Simulation summary

| Formula | Space group | Theory | Unit cell volume [Å³] | Number of formula units Z |
|---|---|---|---|---|
| O6 Sb2 Zn1 | No. 136 | DFT-r2SCAN | 203.8 | 2 |